Computed values

formula  symmetry  functional  result
ZrOsGe  P-62m, No. 189  BEEF-vdW  volume of the unit cell 152.1 Å³; number of formula units Z 3
AcAgMgTe3  P21/m  r2SCAN+rVV10  volume of the unit cell (Z = 2) 360.7 Å³; volume per atom 30.06 Å³
W2NiPt  Pmmm, No. 47  r²SCAN  volume of the unit cell (4 atoms) 57.34 Å³
Rb2Na2PBr  P4mm  LDA  volume of the unit cell 179.6 Å³; number of atoms in the cell 6
LiHgSCl  R3m, No. 160  r2SCAN+rVV10  volume of the unit cell (hexagonal axes, 12 atoms) 285.5 Å³; volume per atom 23.79 Å³
PbSbO3  Fm-3m, No. 225  GGA-PBEsol  volume of the unit cell (40 atoms) 583.6 Å³; volume per atom 14.59 Å³
hafnium silicon selenide  P4/nmm, No. 129  r²SCAN  volume of the unit cell (Z = 2) 108.5 Å³
Er4Os7Ge6  Im-3m, No. 229  r²SCAN  volume of the unit cell 569.2 Å³; number of atoms in the cell 34; volume per atom 16.74 Å³
Nb6AlSb  Pm-3, No. 200  PET-OMAD-S (machine-learned potential)  volume of the unit cell 140.4 Å³; number of atoms in the cell 8; volume per atom 17.55 Å³
SrNb4O6  P4/mmm, No. 123  r²SCAN  volume of the unit cell 282.7 Å³; number of formula units Z 2
KGaSnSe4  I222, No. 23  BEEF-vdW  volume of the unit cell 477.8 Å³; number of formula units Z 2
Pt4Zn3Al  I4/mmm, No. 139  SevenNet-0 (machine-learned potential)  volume of the unit cell 236.4 Å³; number of atoms in the cell 16
ThHg6  P4/mmm, No. 123  r²SCAN  volume of the unit cell (Z = 1) 180.0 Å³
K3Sr  Pm-3m, No. 221  r²SCAN  volume of the unit cell (4 atoms) 282.0 Å³
cadmium monoxide  P4_2/mnm, No. 136  optB88-vdW  volume of the unit cell 139.8 Å³; number of formula units Z 4; volume per atom 17.48 Å³
Na2LiCu3Si6  R32, No. 155  r²SCAN  volume of the unit cell (hexagonal axes, Z = 3) 774.4 Å³; volume per atom 21.51 Å³
MgHgZn2Te4  I-4, No. 82  r2SCAN+SOC  volume of the unit cell 501.8 Å³; number of atoms in the cell 16; volume per atom 31.37 Å³
Al4C2Si  R3m, No. 160  GGA-PBE  volume of the unit cell (hexagonal axes) 299.2 Å³; number of formula units Z 3
Ca6AlSbO2  P4/mmm  r²SCAN  volume of the unit cell 221.8 Å³; number of atoms in the cell 10
TaS2H  R3m, No. 160  r2SCAN+D3(BJ)  volume of the unit cell (hexagonal axes, 12 atoms) 180.2 Å³; volume per atom 15.01 Å³
CaEuSnCl6  P-6  r2SCAN+rVV10  volume of the unit cell 212.0 Å³; number of formula units Z 1
Na4LuCrO5  Cmcm, No. 63  PBE+U  volume of the unit cell (Z = 4) 613.8 Å³; volume per atom 13.95 Å³
MnInO(AsO4)  P-1  r2SCAN+U+rVV10  volume of the unit cell (Z = 4) 405.8 Å³
NdPdSb  P6_3/mmc, No. 194  r²SCAN  volume of the unit cell 146.5 Å³; number of formula units Z 2
Ni2PtZnAl2  P-3m1, No. 164  r²SCAN  volume of the unit cell 75.84 Å³; number of atoms in the cell 6
Ba2GaGeN  P2_1/m, No. 11  r²SCAN  volume of the unit cell (Z = 2) 270.4 Å³
IrRh  Pmmm, No. 47  GGA-PBE  volume of the unit cell (Z = 3) 85.66 Å³; volume per atom 14.28 Å³
C16H16  P2_1/c, No. 14  r2SCAN+rVV10  volume of the unit cell (64 atoms) 524.8 Å³
ZnSnO2  Pm, No. 6  GGA-PBE  volume of the unit cell 193.5 Å³; number of atoms in the cell 12
NaSnP  P6_3mc, No. 186  rev-vdW-DF2  volume of the unit cell 153.4 Å³; number of atoms in the cell 6
Cs2LiOsC6N6  Fm-3m, No. 225  MS1  volume of the unit cell 1255 Å³; number of formula units Z 4
Sc3C2Cl  P-3m1, No. 164  r²SCAN  volume of the unit cell 90.12 Å³; number of atoms in the cell 6